{"formula": "ordered Cs0.5Rb0.5Te", "sg": "P-62m", "xc": "HSE06", "calculated direct gap Eg^dir [eV]": 1.73}